According to DD-RSH-CAM, niobium substituting for tin in spinel Sn3N4 [Fd-3m] (8a site at (0.12, 0.12, 0.12)) has a transition level above valence band (+1/0) of 1.66 eV and a transition level below conduction band (+1/0) of 0.00 eV.
According to r²SCAN with HSE06 band edges, Tb on Ba's site in Ba2MgB6O12 [R-3] (remark: further charges may be stable; 4f levels left out) has a transition level above valence band (+1/-1) of 5.40 eV, a transition level below conduction band (+1/-1) of 1.79 eV, a transition level above valence band (-1/-3) of 6.16 eV and a transition level below conduction band (-1/-3) of 1.03 eV.
According to DFT (r2SCAN), a vacancy of As next to a vacancy of In in CuAu-I ordered InGaAs2 [P-4m2] (an ordered alloy) has a transition level above valence band (+1/0) of -0.01 eV.
At the PBE0 level, a defect pair of antimony substituting for tin and zinc substituting for tin in rutile SnO2 shows a transition level above valence band (+2/+1) of 0.45 eV, a transition level above valence band (+1/0) of 0.87 eV and a transition level above valence band (0/-1) of 1.33 eV.